Q: What does BEEF-vdW give for N substituting for C in MgScZr2C (P4/mmm) (1 in 6) (remark: doubtful: it includes the strain energy of another functional's geometry)?
A: The substitution energy is -1.99 eV.

Q: What does r2SCAN+U+rVV10 give for Sr₂Bi₂CuO₆ (No. 66)?
A: The largest spin moment within a sphere is 0.51 μB, the mean spin splitting in the top 1 eV of filled states is 0.003 eV, the mean spin splitting in the bottom 1 eV of empty states is 0.003 eV and the best other order less best altermagnet is 0.0 meV per magnetic atom.

Q: What does r2SCAN+rVV10 give for Sr₂NiSeO₆ (No. 87) (remark: not the ground state)?
A: The magnetic moment is 0.20 μB per atom.

Q: What does rVV10 give for skutterudite LaOs₄Sb₁₂?
A: The magnetic moment is 0.00 μB per atom.